Calculated properties

PET-OMat-S (machine-learned potential) gives IrMgSb in F4̄3m, cubic a minimum optical phonon frequency ω_min at the Γ point (imaginary modes negative) of 152.3 cm⁻¹.
SevenNet-0 (machine-learned potential) predicts that MoCdN₂ in P6₃/mmc, hexagonal has a minimum optical phonon frequency ω_min at the Γ point (imaginary modes negative) of 52.98 cm⁻¹.
PET-OMat-S (machine-learned potential) gives Ru₂CaGeAs in I4mm, tetragonal a minimum optical phonon frequency ω_min at the Γ point (imaginary modes negative) of 133.5 cm⁻¹.
DFT-r2SCAN predicts that ordered Al₀.₅Ga₀.₅Sb₀.₂₅As₀.₇₅ in Pmm2, orthorhombic (+1.5% (001) biaxial strain, out-of-plane dimension fixed) has a minimum optical phonon frequency ω_min at the Γ point (imaginary modes negative) of 61.47 cm⁻¹.
DFT-PBEsol gives TaRh2Cu in P4/mmm a minimum optical phonon frequency ω_min at the Γ point (imaginary modes negative) of 126.9 cm⁻¹, a phonon contribution to the basal-plane electrical resistivity at 300 K of 8.829 μΩ·cm, a phonon-limited electrical resistivity ρ_c at 300 K of 9.230 μΩ·cm, an electron-phonon coupling strength λ of 0.094 and an electron mean free path λ (300 K) of 36.91 nm.
DFT-PBEsol predicts that Zn₂Ru₄TiGe in P4/mmm, tetragonal has a minimum optical phonon frequency ω_min at the Γ point (imaginary modes negative) of 90.04 cm⁻¹, a phonon contribution to the basal-plane electrical resistivity at 300 K of 18.05 μΩ·cm, a phonon-limited electrical resistivity ρ_c at 300 K of 21.35 μΩ·cm, an electron-phonon coupling strength λ of 0.398 and an electron mean free path λ (300 K) of 4.444 nm.
DFT-r2SCAN gives Ga₂AlMo₃Sb₃ in Fmm2, orthorhombic ((100)-plane biaxial strain: -0.8%) a minimum optical phonon frequency ω_min at the Γ point (imaginary modes negative) of 108.8 cm⁻¹.
DFT-r2SCAN gives IrCo₂V₃ in C2/m, monoclinic a minimum optical phonon frequency ω_min at the Γ point (imaginary modes negative) of 100.1 cm⁻¹.
DFT-r2SCAN predicts that ordered Mg₀.₄Cd₀.₂Hg₀.₂Zn₀.₂S in Cm, monoclinic has a minimum optical phonon frequency ω_min at the Γ point (imaginary modes negative) of 30.77 cm⁻¹, an average high-frequency dielectric constant of 5.127 and a static refractive index n(0) averaged over directions of 2.264.
PET-OMAD-S (machine-learned potential) gives In₃P₂Sb in P3m1, trigonal a minimum optical phonon frequency ω_min at the Γ point (imaginary modes negative) of 38.46 cm⁻¹, a lattice thermal conductivity at 300 K, averaged over x, y and z of 8.607 W m-1 K-1, a κ_L (⊥ c, 300 K) of 9.802 W m-1 K-1, a c-axis lattice thermal conductivity at 300 K of 6.216 W m-1 K-1 and a direction-averaged lattice contribution to the thermal conductivity at 300 K with every element isotopically pure of 8.632 W m-1 K-1.
DFT-r2SCAN gives Cu₃Ni in Pm3̄m, cubic (with the lattice vectors of NiPt₃) (remark: doubtful) a minimum optical phonon frequency ω_min at the Γ point (imaginary modes negative) of 97.18 cm⁻¹.
DFT-PBEsol gives MoSi2-type PdZr₂ in I4/mmm, tetragonal (strained +3% in shear between [110] and [001]) a minimum optical phonon frequency ω_min at the Γ point (imaginary modes negative) of 113.5 cm⁻¹.
DFT-r2SCAN gives AlAg₈ in I4/mmm, tetragonal ((110)-plane biaxial strain: +3%) a minimum optical phonon frequency ω_min at the Γ point (imaginary modes negative) of 68.49 cm⁻¹.
DFT-PBEsol predicts that Pd₂HfMg in Fm3̄m, cubic ((111)-plane biaxial strain: +2%) has a minimum optical phonon frequency ω_min at the Γ point (imaginary modes negative) of 88.18 cm⁻¹.
PET-OMat-S (machine-learned potential) gives PbTl₂HgBr₄ in C2/m, monoclinic a minimum optical phonon frequency ω_min at the Γ point (imaginary modes negative) of 15.24 cm⁻¹.
DFT (LDA) gives A15 SnV₃ ((001)-plane biaxial strain: +1%) a minimum optical phonon frequency ω_min at the Γ point (imaginary modes negative) of 87.93 cm⁻¹.
DFT-r2SCAN predicts that Al₄W₂Nb₅Ti in I4mm, tetragonal (strained +2.4% in shear between [110] and [001]) has a minimum optical phonon frequency ω_min at the Γ point (imaginary modes negative) of 44.58 cm⁻¹.
PET-OMAD-S (machine-learned potential) predicts that SnGa₄Sb₂S in I4̄2m, tetragonal has a minimum optical phonon frequency ω_min at the Γ point (imaginary modes negative) of 51.45 cm⁻¹, a lattice thermal conductivity at 300 K, averaged over x, y and z of 6.884 W m-1 K-1, a κ_L (⊥ c, 300 K) of 7.402 W m-1 K-1, a c-axis lattice thermal conductivity at 300 K of 5.848 W m-1 K-1 and a direction-averaged lattice contribution to the thermal conductivity at 300 K with every element isotopically pure of 6.966 W m-1 K-1.
PET-OMat-S (machine-learned potential) gives TiScSi in P4/nmm, tetragonal a minimum optical phonon frequency ω_min at the Γ point (imaginary modes negative) of 153.8 cm⁻¹.
DFT-PBEsol predicts that ordered In₀.₂₅Ga₀.₇₅P₀.₅Sb₀.₅ in P4̄m2, tetragonal has a minimum optical phonon frequency ω_min at the Γ point (imaginary modes negative) of 47.13 cm⁻¹.
EAM (force field) gives MoAu3 in R-3m a minimum optical phonon frequency ω_min at the Γ point (imaginary modes negative) of 35.10 cm⁻¹.
DFT-PBEsol gives In2Al3As5 in I-4m2 (on the lattice of Ga2Al3As5) a minimum optical phonon frequency ω_min at the Γ point (imaginary modes negative) of 30.39 cm⁻¹.
DFT-r2SCAN gives AlPt₄Ti in Cmmm, orthorhombic ((001)-plane biaxial strain: +3%) a minimum optical phonon frequency ω_min at the Γ point (imaginary modes negative) of 46.24 cm⁻¹.
DFT-PBEsol gives Hg₃NBr₃ in Pm, monoclinic a minimum optical phonon frequency ω_min at the Γ point (imaginary modes negative) of 13.31 cm⁻¹.
DFT-r2SCAN gives Ga₂In₂NSb₃ in P3m1, trigonal a minimum optical phonon frequency ω_min at the Γ point (imaginary modes negative) of 28.87 cm⁻¹.
PET-OMat-S (machine-learned potential) gives Nd2FeRhO6 in P4/mmm a minimum optical phonon frequency ω_min at the Γ point (imaginary modes negative) of -260.9 cm⁻¹.
DFT-PBEsol predicts that BaTiN2 in P4/nmm has a minimum optical phonon frequency ω_min at the Γ point (imaginary modes negative) of 80.91 cm⁻¹.
optPBE-vdW predicts that SnCdCu₂SSe₃ in Cm, monoclinic (+3% uniaxial deformation along [010]) has a minimum optical phonon frequency ω_min at the Γ point (imaginary modes negative) of 41.91 cm⁻¹.
Experimentally, unstrained BeO (P63mc) has a thermal conductivity of 272 W/(m K) (300 K, 99.5% BeO). Experimentally, unstrained BeO (beryllia, P63mc) has a thermal conductivity of 260 W/(m K) (298 K). Experimentally, unstrained BeO (bromellite, P63mc) has a thermal conductivity of 370 W/(m K) (in the basal plane). DFT-PBEsol gives wurtzite BeO in P63mc (+1% biaxial strain in the (10-10) plane) a minimum optical phonon frequency ω_min at the Γ point (imaginary modes negative) of 319.4 cm⁻¹, a lattice thermal conductivity at 300 K, averaged over x, y and z of 330.6 W m-1 K-1, a κ_L (⊥ c, 300 K) of 333.9 W m-1 K-1, a c-axis lattice thermal conductivity at 300 K of 324.1 W m-1 K-1 and a direction-averaged lattice contribution to the thermal conductivity at 300 K with every element isotopically pure of 337.7 W m-1 K-1.
DFT-r2SCAN predicts that ZnBaO₂ in Cmcm, orthorhombic ((010)-plane biaxial strain: +1%) has a minimum optical phonon frequency ω_min at the Γ point (imaginary modes negative) of 80.50 cm⁻¹, an average high-frequency dielectric constant of 4.122 and a static refractive index n(0) averaged over directions of 2.030.
DFT-r2SCAN gives CaO3 in Aea2 (+1% biaxial strain in the (001) plane) a minimum optical phonon frequency ω_min at the Γ point (imaginary modes negative) of 88.36 cm⁻¹, an average high-frequency dielectric constant of 2.994 and a static refractive index n(0) averaged over directions of 1.730.
DFT-r2SCAN predicts that TaInO₄ in Cmmm, orthorhombic (with the lattice vectors of GaTaO₄) has a minimum optical phonon frequency ω_min at the Γ point (imaginary modes negative) of -145.3 cm⁻¹.